compound & symmetry & method & width of the Fermi-level window between the doping limits [eV] \\
\hline
CuAu-ordered GaAlAs2 & P-4m2 & derived from HSE06, and from the study of doping limits (r2SCAN+rVV10, against HSE06's band edges) & 2.61 \\
Hg2GeSe4 & I-4 & derived from HSE06, and from the study of doping limits (r2SCAN+rVV10, against HSE06's band edges) & 1.28 \\